DFT results

At the r²SCAN+U level, Mn4MgO8 (C2/m) shows a volume of 10.3 Å³ per atom.
At the DFT-HSE06 level, SnZnSbP (Cc) shows a computed band gap of 0.88 eV.
At the MACE-MPA-0 (machine-learned potential) level, CuRh2Si (P4/mmm) shows a lowest optical phonon at the zone centre (negative if imaginary) of 108.4 cm⁻¹.
According to HSE06 + spin-orbit coupling, SnAu2SrSe4 (I222) has a undoped conductivity over relaxation time (a, 600 K) of 1.3e-05 ×10¹⁸ per Ω m s, a undoped conductivity over relaxation time (a, 900 K) of 0.0015 ×10¹⁸ per Ω m s, a undoped conductivity over relaxation time (b, 600 K) of 1.2e-05 ×10¹⁸ per Ω m s, a undoped conductivity over relaxation time (b, 900 K) of 0.0015 ×10¹⁸ per Ω m s, a undoped conductivity over relaxation time (c, 600 K) of 1.5e-05 ×10¹⁸ per Ω m s and a undoped conductivity over relaxation time (c, 900 K) of 0.0022 ×10¹⁸ per Ω m s.
At the DFT-r2SCAN level, rutile TiO2 (P42/mnm) shows a mean electron effective mass of 1.00 electron masses. In the lab, TiO2 (anatase, I41/amd) shows an electron mass of 1 m_e (approximate).
According to PET-MAD-S 1.6 (machine-learned potential), Ga5N2PAs2 (R3m) (remark: without LO-TO splitting) has a highest zone-center phonon frequency of 632 cm⁻¹.
At the PET-OMAD-S (machine-learned potential) level, AgScCa2Te4 (P2/m) shows a volume of 28.2 Å³ per atom.
According to r²SCAN+rVV10, Ag2KSbSe4 (I-42m) has an electrons per atom (filled shells, K 3p) of 6.0, a band centre from the valence band top (filled shells, K 3p) of -14.03 eV, an electrons per atom (filled shells, Ag 4d) of 9.8, a band centre from the valence band top (filled shells, Ag 4d) of -3.92 eV, an electrons per atom (filled shells, Sb 5s) of 1.5 and a band centre from the valence band top (filled shells, Sb 5s) of -11.24 eV.